DFT results

CaPbSr (space group F-43m)
functional: DFT-HSE06
volume of the conventional unit cell: 483.0 Å³
number of formula units Z: 4

Ba2Sn (space group Pnma)
functional: DFT-r2SCAN
volume of the conventional unit cell: 532.9 Å³
number of atoms in the cell: 12

wurtzite InAs (space group P63mc)
functional: DFT-PBEsol
volume of the conventional unit cell (Z = 2): 113.0 Å³

VCrPt6 (space group P-6m2)
functional: DFT-r2SCAN
volume of the conventional unit cell: 118.2 Å³
number of atoms in the cell: 8

Cd3Zn8 (space group C2/m)
functional: DFT-r2SCAN
remark: doubtful: it relaxed to a cell whose proportions differ from the given one's by over 8%
volume of the conventional unit cell (22 atoms): 371.5 Å³

Ga2N3Ti4 (space group R-3m)
functional: DFT-r2SCAN
volume of the conventional unit cell (hexagonal axes, Z = 3): 325.1 Å³
volume per atom: 12.04 Å³

IrSiTe (space group P21/c)
functional: DFT-HSE06
volume of the conventional unit cell: 228.8 Å³
number of atoms in the cell: 12
volume per atom: 19.06 Å³

AlO8Te2V (space group P21/c)
functional: r2SCANh
volume of the conventional unit cell (Z = 4): 626.4 Å³
volume per atom: 13.05 Å³

TaMo (space group C2/m)
functional: DFT-PBEsol
volume of the conventional unit cell: 196.5 Å³
number of atoms in the cell: 12

MoSn2 (space group I4/mcm)
functional: DFT-HSE06
volume of the conventional unit cell: 245.4 Å³
number of atoms in the cell: 12

Ag13Al12LaO26 (space group R-3)
functional: DFT-r2SCAN
volume of the conventional unit cell (hexagonal axes): 1796 Å³
number of atoms in the cell: 156
volume per atom: 11.51 Å³

As2PtY2 (space group P63mc)
functional: DFT-r2SCAN
volume of the conventional unit cell (Z = 2): 222.1 Å³

GaNaSe4Zn2 (space group I-4)
functional: r2SCAN+rVV10
volume of the conventional unit cell: 388.5 Å³
number of formula units Z: 2

AuRbSrTe (space group P4/mmm)
functional: DFT-r2SCAN
volume of the conventional unit cell (Z = 1): 157.2 Å³
volume per atom: 39.30 Å³

Cd3Hg2Se4Te (space group Cm)
functional: MACE-MPA-0 (machine-learned potential)
volume of the conventional unit cell: 635.7 Å³
number of formula units Z: 2

HfGeO4 (space group P4/nbm)
functional: MACE-MPA-0 (machine-learned potential)
volume of the conventional unit cell (Z = 2): 124.8 Å³

CoNiPt2 (space group P-6m2)
functional: DFT-PBEsol
volume of the conventional unit cell (Z = 2): 104.6 Å³

Sr2CaSbBr2Cl (space group P4/mmm)
functional: PET-OMAD-S (machine-learned potential)
volume of the conventional unit cell (Z = 1): 238.9 Å³
volume per atom: 34.13 Å³

BBe2F2O3Rb (space group R32)
functional: DFT-HSE06
volume of the conventional unit cell (hexagonal axes, 27 atoms): 346.0 Å³

AlCaIr3La (space group P-6m2)
functional: DFT-r2SCAN
volume of the conventional unit cell: 221.2 Å³
number of atoms in the cell: 12

TiRu7 (space group Fm-3m)
functional: BLYP
volume of the conventional unit cell: 470.0 Å³
number of atoms in the cell: 32

Nb2O8ScY (space group I-4)
functional: DFT-r2SCAN
volume of the conventional unit cell (24 atoms): 279.9 Å³
volume per atom: 11.66 Å³

ilmenite silver antimonate
functional: PET-OMAD-S (machine-learned potential)
volume of the conventional unit cell (hexagonal axes, 30 atoms): 411.1 Å³
volume per atom: 13.70 Å³

cubic Laves phase Au2Na
functional: PET-OMAD-S (machine-learned potential)
volume of the conventional unit cell (24 atoms): 473.7 Å³
volume per atom: 19.74 Å³